DFT results

| Crystal | Symmetry | Functional | Result |
|---|---|---|---|
| Sr₂ScMoO₆ | P1̄, #2 | r2SCAN+U | volume of the conventional unit cell 129.2 Å³; number of atoms in the cell 10 |
| Ni₄Bi₂S | Cmcm, #63 | r2SCAN+rVV10 | volume of the conventional unit cell 497.0 Å³; number of formula units Z 4; volume per atom 17.75 Å³ |
| CoGaAl | P4₂/mmc, #131 | DFT-PBEsol | volume of the conventional unit cell (Z = 2) 87.86 Å³; volume per atom 14.64 Å³ |
| Sc₂MnGa | P4/mmm, #123 | MS-B86bl | volume of the conventional unit cell 76.68 Å³; number of atoms in the cell 4 |
| V₂BeC₂ | P3̄m1, #164 | DFT (r2SCAN) | volume of the conventional unit cell (Z = 2) 88.70 Å³ |
| PbGe2Si9C12 | P3m1 | DFT-PBEsol | volume of the conventional unit cell (24 atoms) 268.1 Å³ |
| KMnF4 | P-1 | r2SCAN+U+rVV10 | volume of the conventional unit cell (6 atoms) 80.16 Å³ |
| MgZn₆S₆Se | R3m, #160 | hybrid DFT (HSE06) | volume of the conventional unit cell (hexagonal axes, 42 atoms) 872.5 Å³ |